First-principles data

Within HSE06, ZnBe2Se3 (Imm2) is found to have a unit cell volume (Z = 2) of 226.7 Å³.
La3P (Pnma) was studied in r2SCAN+rVV10, where its volume of the unit cell (16 atoms) equals 468.6 Å³.